Calculated properties

crystal & symmetry & method & L* & color coordinate a* & CIELAB b* & metric chroma C*$_{ab}$ \\
\hline
La3Te2S & C2/m & r²SCAN+rVV10 & 49 & 7 & -4 & 8 \\
Ca$_{2}$LaZn$_{3}$ & No. 65 & DFT (r2SCAN) & 83 & -4 & 4 & 6 \\
Y$_{2}$AlSn$_{2}$ & No. 127 & DFT (r2SCAN) & 79 & 1 & -2 & 3 \\
Sr2Al3Si & R-3m & DFT (r2SCAN) & 82 & 1 & 4 & 5 \\
Ti$_{2}$CrIr & No. 123 & DFT (r2SCAN) & 78 & 1 & -1 & 1 \\
Sc4RhAg2In & R-3m & DFT (r2SCAN) & 71 & 3 & 2 & 4 \\
Pd3GaSn & P21/m & DFT (r2SCAN) & 80 & 0.00 & 8 & 8 \\
ScHf$_{4}$N$_{4}$ & No. 87 & DFT (r2SCAN) & 84 & -3 & 5 & 6 \\
Hf3Ir2Si3 & Cmcm & DFT (r2SCAN) & 73 & 2 & 0.00 & 2 \\
MgNi$_{2}$In$_{2}$ & No. 164 & DFT (r2SCAN) & 73 & -5 & -4 & 7 \\
Sr2IrZn7 & P-4m2 & DFT (r2SCAN) & 85 & 0.00 & 8 & 8 \\
PtCu$_{2}$Au$_{2}$ & No. 65 & DFT (r2SCAN) & 82 & 1 & 5 & 5 \\
Pd$_{2}$Pt$_{9}$Sb & No. 123 & DFT (r2SCAN) & 85 & 1 & 3 & 4 \\
La$_{2}$Pd$_{6}$Al & No. 166 & DFT (r2SCAN) & 76 & -3 & -1 & 4 \\
Bi$_{5}$Se$_{8}$ & No. 216 & r²SCAN+rVV10 & 67 & 4 & -8 & 9 \\
Ti2Rh & Cmcm & DFT (r2SCAN) & 79 & 3 & 6 & 7 \\
LaCu5 & F-43m & DFT (r2SCAN) & 80 & -1 & 6 & 6 \\
ThPt$_{2}$Ge$_{2}$ & No. 129 & DFT (r2SCAN) & 74 & 4 & -2 & 4 \\
VMoB2 & Pmc21 & DFT (r2SCAN) & 77 & 1 & 4 & 5 \\
Ca$_{2}$ZnAl & No. 123 & DFT (r2SCAN) & 79 & -8 & -4 & 9 \\
CaRh$_{2}$P$_{2}$ & No. 164 & DFT (r2SCAN) & 73 & -1 & -6 & 6 \\
Sc$_{4}$Rh$_{7}$P$_{6}$ & No. 229 & DFT (r2SCAN) & 76 & -7 & 2 & 7 \\
Y$_{3}$PtZn$_{3}$Si$_{2}$ & No. 189 & DFT (r2SCAN) & 74 & 3 & 1 & 3 \\
C$_{8}$H$_{4}$Cl$_{2}$S$_{8}$ & No. 12 & r²SCAN+rVV10 & 39 & -1 & -11 & 11 \\
YRu$_{3}$Si$_{7}$ & No. 167 & DFT (r2SCAN) & 72 & -1 & -2 & 3 \\
LaPtAlGe2 & I4mm & DFT (r2SCAN) & 79 & 1 & 6 & 6 \\
W$_{5}$Mo & No. 65 & DFT (r2SCAN) & 80 & -2 & 3 & 4 \\
Sc$_{3}$Au$_{2}$Hg$_{3}$ & No. 189 & DFT (r2SCAN) & 77 & -2 & 10 & 10 \\
Ca$_{2}$IrCuAl & No. 44 & DFT (r2SCAN) & 76 & 2 & 4 & 4 \\
AgAuSe$_{2}$ & No. 14 & DFT (r2SCAN) & 73 & 0.00 & 8 & 8 \\
Ca$_{3}$Au$_{2}$ & No. 148 & DFT (r2SCAN) & 87 & -1 & 5 & 5 \\
Sr$_{3}$Ni$_{4}$Ir$_{2}$As$_{6}$ & No. 71 & DFT (r2SCAN) & 72 & 0.00 & 11 & 11 \\